DFT results

Compound  Space group  Functional  Result
Au2PtPdBa8  P2/m  r²SCAN  resistivity–mean free path product along the worst axis 51.2 ×10⁻¹⁶ Ω m²
SnY3N  Pm-3m  r²SCAN  calculated VBM–CBM gap 0.00 eV
Tb4FeGa12  Im-3m  r²SCAN  lightness (L*) 83; a* 0.00; b* -1; chroma C* 1
MgSeO4  I-4  HSE06  unit-cell edge length a 5.432 Å; unit-cell edge length c 7.835 Å; mass density 2.402 g/cc; average nearest-neighbor distance 1.679 Å
BaCaMg2  P4/mmm  r²SCAN  volume per atom 36.4 Å3/atom
InCuTi2  I4/mmm  PBEsol  volume per atom 16.1 Å3/atom
Ru3Mo2V4  P-3m1  r²SCAN  average QTAIM atomic volume of V 9.8 Å³; average QTAIM atomic volume of Mo 15.9 Å³; average QTAIM atomic volume of Ru 17.8 Å³
CrTlP2S7  C2  r²SCAN  S 3p PDOS per atom integrated over occupied states 4.5; S 3p-band center vs. VBM (occupied states) -2.56 eV